With r2SCAN+rVV10, we obtain for the (10-10) facet of Be3Ta2Zn (P63/mmc) a surface energy σ of 2.94 J/m2.
Calculations on La2Cu4AuSn3 (P-4m2) with DFT-r2SCAN yield an ε″ (interband, 0.5 eV) of 56, an ε″ (interband, 0.75 eV) of 45, an ε″ (interband, 1 eV) of 32, an ε″ (interband, 1.25 eV) of 23, an ε″ (interband, 1.5 eV) of 19 and an ε″ (interband, 2 eV) of 16.
Calculations on the (210) facet of strontium dialuminate (Pmn21) (O termination above Al) with DFT-r2SCAN yield a height of occupied surface states above the valence-band maximum (VBM) of 2.54 eV and an average surface stress (fxx + fyy)/2 (positive in tension) of -0.7 N/m.
With DFT-r2SCAN, we obtain for strontium metatantalate (C2/m) a shear modulus G of 52.0 GPa, an elastic modulus (E) of 133 GPa, a Poisson ratio of 0.28, a ρ_calc of 6.85 g/cc, a hydrostatic bulk modulus of 97.1 GPa and an elastic anisotropy index Aᵁ of 1.0.
Calculations on amorphous Al50Si50 oxynitride with 10% N with r2SCAN+rVV10 (remark: a learned potential made the glass) yield a Cahill-Pohl minimum thermal conductivity at 300 K of 1.3 W/(m·K), a Cahill-Pohl minimum thermal conductivity at high temperature of 1.6 W/(m·K), a vL of 7.24 km/s and a S-wave velocity of 4.14 km/s.
With DFT-r2SCAN, we obtain for Co2RuGaC (P4/mmm) a mean imaginary part of the interband dielectric function from 800 to 2500 nm of 26.
With DFT-r2SCAN, we obtain for Ru3V (P63/mmc) an optical reflectivity R at 450 nm of 71 %, an optical reflectivity R at 550 nm of 67 %, an optical reflectivity R at 633 nm of 65 % and an optical reflectivity R at 650 nm of 64 %.
Calculations on F on Se's site in MgAl2Se4 (R-3m) (site 6c at 0 0 0.3) with DFT-HSE06 (remark: further charges may be stable) yield a (-1/+1) transition level above the valence band of 1.92 eV and a (-1/+1) transition level below the conduction band of 0.16 eV.
Calculations on trigonal Si3N4 (10-10) on top of Nb (110) with r2SCAN+rVV10 (remark: this method missed its lab check) yield a bulk-crystal DC dielectric constant of the film material in the thickness direction of 7.84 and an optical permittivity ε_opt of the film material (bulk crystal, along the film normal) of 4.07.
With r2SCAN+rVV10, we obtain for P63/mmc Mg(0001) on C2/c V2Se9(110) (remark: this method failed a lab check: work of separation) a work of separation of 1.41 J/m2.
Calculations on the (11-20) surface of Ti4GaGeN2 (P-6m2) (7.5 Å film) with DFT-PBEsol yield a vacuum work function of 3.47 eV.
Calculations on Fm-3m Pt(110) on P6222 CrSi2(10-10) with r2SCAN+rVV10 yield a minimum interfacial distance of 2.26 Å.
Calculations on substitutional silicon on the titanium site in O9P2Ti2 (P-1) (Wyckoff 2i, at 0.14 0.38 0.31 in direct coordinates) with r2SCAN with HSE06 band edges yield a zero-phonon line energy E_ZPL for capture of an electron by the defect with charge +1 of 3.60 eV, a relaxation energy for electron capture in charge state +1 of 1.35 eV, an average vibrational quantum for electron capture by a centre of charge +1 of 74 meV, a lower-bound Huang-Rhys factor for capture of an electron by the defect with charge +1 of 18.2, a classical NMP barrier (e⁻ capture, initial charge state +1) of 0.94 eV and a photoluminescence peak energy for radiative recombination of a conduction-band electron with the defect in charge state +1 of 2.25 eV.
Calculations on Ag5SbZn (P4/mmm) with DFT-r2SCAN yield a computed Eg (with SOC) of 0.00 eV.
Calculations on ordered Mg0.75Zn0.25O (R-3m) with DFT-r2SCAN yield a Fröhlich α (electrons) of 1.79, a polaron binding energy E_pol (electron) of 145 meV, an electron effective mass including polaronic renormalisation of 0.53 mₑ, a Fröhlich polaron coupling constant for holes of 4.89, an E_bind of the hole polaron of 419 meV and an average LO phonon energy of 79 meV.
Calculations on tetragonal Heusler MnRh2Sb with DFT-PBEsol yield a current-weighted electron mean free path at 300 K of 14 nm and a current spin polarization (majority spin positive) of 71 %.
With DFT-HSE06, we obtain for osmium disilicide (Cmce) a computed band-gap energy of 1.43 eV. Experimentally, it has a band gap of 1.4 eV (approximate, from intrinsic conduction, high-temperature resistivity).
With HISS, we obtain for hexagonal GeMn3 a density of states N(E) averaged over approximately EF ± 0.2 eV of 0.430 states/eV per atom, a spin polarization around the Fermi energy of -57.57 % and a maximum local spin moment of 4.433 μ_B. When it is measured, the ordered moment is 2.4 μB (D0_19, for Mn, 77 K, composition Mn3.4Ge).
With DFT-r2SCAN, we obtain for CuO2SeSr2 (P4/mmm) a formation energy of -2.08 eV/atom.
Calculations on the BaTiO3–SrHfO3 heterointerface (substrate: BaTiO3(001)) with a dielectric-dependent hybrid + spin-orbit coupling yield a valence band lineup (BaTiO3 measured from SrHfO3) of 0.782 eV, a computed bandgap of BaTiO3 of 3.187 eV and a computed bandgap of SrHfO3 of 6.316 eV.
Calculations on the sulfur self-interstitial in α-yttrium sulfide fluoride with r2SCAN with HSE06 band edges (remark: further charges may be stable) yield a zero-phonon line energy E_ZPL for capture of an electron by the defect with charge +1 of 1.46 eV, a relaxation energy for electron capture in charge state +1 of 0.51 eV, an average vibrational quantum for electron capture by a centre of charge +1 of 35 meV, a lower-bound Huang-Rhys factor for capture of an electron by the defect with charge +1 of 14.5, a classical NMP barrier (e⁻ capture, initial charge state +1) of 0.44 eV and a photoluminescence peak energy for radiative recombination of a conduction-band electron with the defect in charge state +1 of 0.95 eV.
With DFT-r2SCAN, we obtain for Ni3Np2P4 (P-4m2) a net magnetization of 0.00 μB/atom.
With r2SCAN+rVV10, we obtain for Cl8Cu2KTe (P-1) an effective electron mass m*e (∥ [10−1]) of 2.4 mₑ and an effective mass of electrons at an angle of 13° to the crystallographic b axis of 33 mₑ.
Calculations on valence-band holes in InNa3O8P2 (C2/m) with HSE06 + spin-orbit coupling yield a largest ratio of power factor to scattering time at 300 K with a thermopower of at least 100 μV/K in magnitude of 7.2 ×10¹⁰ W/(m K² s).